DFT results

[DFT (PBEsol)] Mg4Te3Se [P-43m]: volume of the unit cell = 251.5 Å³, number of formula units Z = 1, volume per atom = 31.44 Å³
[PET-MAD-S 1.6 (machine-learned potential)] GaNaSe2 [I-42d]: conventional cell volume (Z = 4) = 423.5 Å³